Computed values

PBE+U predicts that orthorhombic SrFe2Nb2O9 [No. 41] has a unit-cell volume (Z = 4) of 810.9 Å³.
DFT-PBEsol predicts that wurtzite zinc telluride [No. 186] has a unit-cell volume (4 atoms) of 111.8 Å³ and a volume per atom of 27.96 Å³.